Computed values

vdW-DF2 run on tetragonal PdPtFeV (1 0 0) surface in I-4m2, 7.5 Å thin film (remark: doubtful) finished: work function = 4.51 eV
r2SCAN+rVV10 run on silicon-carbon-nitrogen-hydrogen glass (23 at.% Si, 20 at.% C, 31 at.% N and 26 at.% H, 2.621 g/cm3) (remark: a learned potential made the glass) finished: harmonic heat capacity (500 K) = 1.19 J/(g K), harmonic heat capacity (600 K) = 1.30 J/(g K)
r2SCAN+rVV10 run on InSnOx glass (In:Sn = 68:32) (remark: a learned potential made the glass) finished: density = 6.753 g/cm³, Young's modulus = 110.516 GPa, mean coordination of the cations = 5.695, mean bond length = 2.130 Å, formation energy = -1.765 eV/atom
r2SCAN+U run on cubic Cs2CoF6 (cesium hexafluorocobaltate(IV)) in Fm-3m finished: net moment = 0.11 μB per atom